Simulation summary

## LiAgPu2S4 (space group P2/m)
r2SCAN results
unsigned on-site spin magnetic moment (Pu, w/ SOC): 4.56 μ_B
total ms (with SOC): 9.69 μB per formula unit

## Tl3Cr2PuTe6 (space group C2/m)
r²SCAN+rVV10 results
unsigned on-site spin magnetic moment (Cr, w/ SOC): 3.30 μ_B
unsigned on-site spin magnetic moment (Pu, w/ SOC): 4.76 μ_B
unsigned on-site spin magnetic moment (Te, w/ SOC): 0.14 μ_B
total ms (with SOC): 10.92 μB per formula unit

## Tl2BiPuSe4 (space group No. 10)
r²SCAN+rVV10 results
unsigned on-site spin magnetic moment (Pu, w/ SOC): 4.62 μ_B

## Ba2NpHfO6 (space group No. 12)
r²SCAN+U results
unsigned on-site spin magnetic moment (Np, w/ SOC): 2.47 μ_B